{"compound": "MnIr(110) (P4/mmm)/CsPbBr3(100) (Pm-3m)", "method": "r2SCAN+rVV10 with HSE06 band edges", "remark": "this method failed a lab check: a barrier's change between two metals on one substrate", "hole barrier [eV]": 0.639}
{"compound": "rhombohedral Bi2CdFr4", "space_group": "R-3m", "method": "r2SCAN+rVV10", "mean Bader charge (Fr) [e]": 0.67, "mean Bader charge (Cd) [e]": -0.17, "mean Bader charge (Bi) [e]": -1.25}
{"compound": "monoclinic sodium monosilicide", "space_group": "C2/c", "system": "Al_Si, 8f site at (0.1, 0.46, 0.86)", "method": "DD-RSH-CAM", "remark": "further charges may be stable", "transition level above valence band (+1/0) [eV]": 0.34, "transition level below conduction band (+1/0) [eV]": 1.50, "transition level above valence band (0/-1) [eV]": 0.74, "transition level below conduction band (0/-1) [eV]": 1.10}
{"compound": "CH7N7O4", "space_group": "Pc", "system": "at 4 GPa", "method": "r2SCAN+D3(BJ)", "calculated smallest direct gap [eV]": 2.194}
{"compound": "Sr2MnZrO6", "space_group": "Fm-3m", "method": "r2SCAN+U", "elastic constant (C11) [GPa]": 356, "elastic constant (C12) [GPa]": 90.6, "elastic constant (C44) [GPa]": 97.1}
{"compound": "hexagonal MoW3Te8", "space_group": "P-6m2", "method": "r2SCAN and r2SCAN+rVV10", "electronic permittivity": 14.7, "ionic permittivity": 0.79, "refractive index": 3.83, "birefringence": 1.345, "reflectance below the gap": 0.344, "electronic polarisability [Å³ per formula unit]": 60.4}
{"compound": "film of MgIr2 on 4H-SiC(000-1)", "method": "r2SCAN", "interface energy [J/m²]": 0.88}
{"compound": "La2Cu2O2TeS", "space_group": "P4mm", "method": "r2SCAN", "largest Pockels coefficient [pm/V]": 2.96, "largest n3r [pm/V]": 56.2, "largest n3r over the permittivity along the field [pm/V]": 2.49}
{"compound": "chalcopyrite-type zinc silicon diphosphide", "system": "H_i", "method": "r2SCAN, against HSE06's band edges", "defect's donor level, below the conduction-band bottom [eV]": 0.63, "defect's acceptor level, above the valence-band top [eV]": 1.36, "defect's deepest level, from the nearer band edge [eV]": 0.63, "formation energy of interstitial H⁺ at the valence-band top [eV]": 0.74}
{"compound": "half-Heusler SnAuSc", "space_group": "F-43m", "system": "neutral V_Sn, tin-rich environment", "method": "r2SCAN", "remark": "ends as Au on Sn's site beside a vacancy of Au", "unrelaxed formation energy [eV]": 3.94, "change of net moment [μB]": 0.0}
{"compound": "rhombohedral ordered Ga0.4In0.6N", "space_group": "R3m", "method": "HSE06", "calculated smallest direct gap [eV]": 1.036}
{"compound": "orthorhombic ordered BeSe0.75S0.25", "space_group": "Amm2", "method": "r2SCAN+D3(BJ)", "lowest optical phonon at the zone centre (negative if imaginary) [cm⁻¹]": 42.12, "mean electronic relative permittivity": 5.238, "long-wavelength refractive index (mean over directions)": 2.289}
{"compound": "tetragonal InMg2CuS4", "space_group": "I-42m", "system": "hole-type charge carriers", "method": "r2SCAN + spin-orbit coupling", "Seebeck coefficient at 300 K (doping 1e+18 per cm³) [μV/K]": 729, "Seebeck coefficient at 300 K (doping 1e+19 per cm³) [μV/K]": 531, "Seebeck coefficient at 300 K (doping 1e+20 per cm³) [μV/K]": 337, "Seebeck coefficient at 300 K (doping 1e+21 per cm³) [μV/K]": 163}
{"compound": "InGaN2(100) (Pmc2_1) [wurtzite (11-20)] on ZnSnP2(100) (I-42d), coincidence cell 2", "method": "r2SCAN+rVV10 with HSE06 band edges", "valence offset (film less substrate) [eV]": -0.993, "conduction offset (film less substrate) [eV]": -1.12}
{"compound": "triclinic AgRb2PS4", "space_group": "P-1", "method": "r2SCAN+rVV10", "electron mass (at 3° from b) [m_e]": 0.49, "electron mass (at 25° from [10−1]) [m_e]": 1.8, "electron mass (at 20° from [101]) [m_e]": 2.9}
{"compound": "orthorhombic Sr2PO3N", "space_group": "Pnma", "system": "C_O, defect on 8d at 0.23, 0.53, 0.33, under the growth conditions where it forms most easily", "method": "r2SCAN with HSE06 band edges", "formation energy with Fermi level in mid gap [eV]": 3.38}
{"compound": "tetragonal NbZrSi", "space_group": "I4/mmm", "method": "r2SCAN", "bulk modulus [GPa]": 156}
{"compound": "monoclinic Au2CaSb2", "space_group": "P2_1/m", "method": "r2SCAN+rVV10", "interband ε2 (3 eV)": 16, "interband ε2 (5 eV)": 5.8}
{"compound": "Tutton's salt Cs2Mg(SO4)2·6H2O", "method": "r2SCAN", "shear modulus [GPa]": 9.3, "Young's modulus [GPa]": 25.0, "Poisson ratio": 0.34, "density [g/cm³]": 2.70, "hydrostatic bulk modulus [GPa]": 26.1, "universal anisotropy index": 0.91, "experimental value": "density 2.676 g/cm³ (293 K)"}
{"compound": "monoclinic TaNaOCl4", "space_group": "C2/m", "system": "two-dimensional (2D) nanosheet, number of layers: 2", "method": "rev-vdW-DF2", "remark": "doubtful: the cells may differ in a second way, such as a distortion that only some of them made, so their differences needn't come from the stated change", "cleavage energy [J/m2]": 0.12}
{"compound": "tetragonal Ta3Te2", "space_group": "I4/mmm", "method": "optB86b-vdW", "volume [Å³/atom]": 22.3}
{"compound": "monoclinic AlIn2BiSe6", "space_group": "C2/c", "method": "HSE06", "calculated band gap [eV]": 1.85}
{"compound": "hexagonal GaCo3Ge2", "space_group": "P6/mmm", "method": "r2SCAN", "permittivity at 633 nm (ε1)": 0.35, "permittivity at 633 nm (ε2)": 15}
{"compound": "triclinic C18H14O", "space_group": "P-1", "method": "r2SCAN+rVV10", "electron mass (at 8° from the normal to the ac plane) [m_e]": 7.1, "electron mass (at 11° from c) [m_e]": 10, "electron mass (at 11° from the normal to the bc plane) [m_e]": 17}